First-principles data

r2SCAN gives orthorhombic Y$_{6}$GaSi$_{2}$ (Immm) a unit cell volume (Z = 4) of 928.8 Å³.

r2SCAN predicts that monoclinic FeHf$_{2}$ZrN$_{5}$ (C2/m) has a unit cell volume (36 atoms) of 456.5 Å³.

PBE gives tetragonal ZrHfO$_{4}$ (P-4m2) a volume of the conventional unit cell of 68.38 Å³ and a number of formula units Z of 1.

PBE predicts that Mn4SiGe3 (R3) has a unit cell volume (hexagonal axes) of 313.1 Å³ and a number of atoms in the cell of 24.